Calculations on Cu1 Ir1 Zr2 in P21/m with DFT (r2SCAN) (remark: metallic, and in good metals electrons carry most of the heat) yield a K/G of 3.24, a speed of longitudinal sound waves of 4.61 km/s, a speed of sound (transverse waves) of 2.15 km/s, an average sound velocity of 2.43 km/s, a θ_Debye of 275 K and a theoretical minimum κ_L of 0.72 W m-1 K-1.